formula & symmetry & functional & result \\
\hline
WSeCl4 & P-1 & rVV10 & volume of the unit cell 315.4 Å³; number of formula units Z 2 \\
tetragonal TaW$_{2}$Ga & No. 123 & HSE06 hybrid DFT & unit cell volume 64.30 Å³; number of formula units Z 1; volume per atom 16.08 Å³ \\
ε-Cu$_{3}$Sn & No. 59 & PET-OMAD-S (machine-learned potential) & cell volume 110.3 Å³; number of atoms in the cell 8 \\
SrMn2N3 & Cmcm & MACE-MPA-0 (machine-learned potential) & unit cell volume (Z = 4) 325.7 Å³; volume per atom 13.57 Å³ \\